Calculations on YPd4Ge in Pmma with r²SCAN yield an average atomic basin volume of yttrium from Bader analysis of 15.1 Å^3, an average atomic basin volume of palladium from Bader analysis of 18.7 Å^3 and an average atomic basin volume of germanium from Bader analysis of 13.7 Å^3.
Calculations on Y2OBr3 in C2/m with r2SCAN+rVV10 yield an in-plane electron mass of 1.8 m0, a density of states effective mass for electrons of 2.6 m0, an effective density of states in the conduction band at 300 K of 1e+20 cm^-3, an energy difference between the first and second conduction bands of 0.54 eV, a mh* of 13 m0 and an effective hole mass in the layer plane of 9.3 m0.
With r2SCAN+U, we obtain for SrLaCoRuO6 in Pc a splitting between the top valence band and the next same-spin band of 0.00 eV.
Calculations on LaY2Mg3Pt3 in Amm2 with r²SCAN yield a bandwidth of hyperbolic dispersion of 0.00 eV and an average interband ε₂ between 800 and 2500 nm of 40.
Calculations on Bi(HSeO3)(SeO3) in Cmc21 with r2SCAN+rVV10 yield a mh* (∥ a) of 1.9 m0, an effective mass of holes in the b direction of 1.9 m0 and an effective hole mass along the crystallographic c axis of 4.3 m0.
Calculations on HfPd6Al in P4/mmm with r²SCAN yield a N(EF) including spin-orbit coupling of 0.30 per eV per atom.
With r²SCAN, we obtain for YZr2Pb in Cmcm an unscreened intraband plasma energy of 1.86 eV, a smallest principal Drude plasma energy ħω_p of 0.89 eV, an energy of the lowest plasmon mode of 14.38 eV, a solar absorptance αs (opaque) of 46 %, a visible light transmittance of a 10 nm film of 23 % and a bandwidth of hyperbolic dispersion of 0.00 eV.
Calculations on Ti2PdNiSi4 in Pm (-3.6% uniaxial strain along [010]) with r²SCAN yield a cell volume per atom of 13.7 Å3/atom.